Rh₄Cr₃V in I4/mmm, no. 139 / r2SCAN / magnetic moment 0.00 μB per formula unit
Sr9Bi2Te6 in P-31m / r2SCAN+rVV10 / total magnetic moment 0.00 μB/formula unit
monoclinic N₂O₄ / optB86b-vdW / net moment 0.00 μB per formula unit
Sc₆Ge in C2/c, no. 15 / r2SCAN (remark: the magnetic order is undecided) / net moment per formula unit 0.00 μB
VWS₄ in P-6m2, no. 187 / r2SCAN+D3(BJ) (remark: another spin order may be lower) / magnetic moment per formula unit 0.93 μB
VSnYS₅ in C2/m, no. 12 / r2SCAN+rVV10 / magnetic moment 0.00 μB per formula unit
Th₄Si₃Te₂ in P-6m2, no. 187 / r2SCAN (remark: the magnetic order is undecided) / net moment per formula unit 0.61 μB
In2MnTeO8 in Cmmm / r2SCAN (remark: other calculations of this phase find no net moment) / magnetic moment 3.0 μB per formula unit
ZnMoV₂ in Fm-3m, no. 225 / r2SCAN / magnetic moment 0.00 μB/formula unit
NaPaBrCl4 in C2/m / r2SCAN+rVV10 / magnetic moment 0.00 μB per formula unit
Ni2VSe4 in C2/m / r2SCAN+rVV10 / total spin moment 0.00 μB per formula unit
Tl₄BS₃I in Cm, no. 8 / r2SCAN / magnetic moment 0.00 μB per formula unit
Fe₇CoSr₈O₂₄ in Pm-3m, no. 221 / r2SCAN+U / total magnetic moment 31.00 μB per formula unit
CdRbGeAs₂ in P-1, no. 2 / r2SCAN+rVV10 / magnetic moment 0.00 μB/formula unit
GaOF in Pmn21 / HSE06 / net moment per formula unit 0.00 μB
α-CoI₂ in P-3m1, no. 164 / optB86b-vdW (remark: in its own antiferromagnetic order) / total spin moment 0.00 μB per formula unit